r2SCAN with HSE06 band edges run on Bi6 O15 P2 Zn1 (space group C2), chlorine dopant on an oxygen site, 4c position, (x, y, z) = (0.07, 0.91, 0.71), growth chemical potentials minimizing the defect's E_form (remark: further charges may be stable) finished: formation energy (charge +1, Fermi level at VBM) = -1.14 eV, formation energy (charge 0, Fermi level at VBM) = 1.99 eV, formation energy (charge -1, Fermi level at VBM) = 6.25 eV